DFT results

WC run on Mg₂SnGe₂O₈ (No. 12) finished: cell volume = 293.8 Å³, number of formula units Z = 2, volume per atom = 11.30 Å³
DFT-r2SCAN run on LaAg₂Ga₂ intermetallic (No. 139) finished: cell volume = 210.3 Å³, number of formula units Z = 2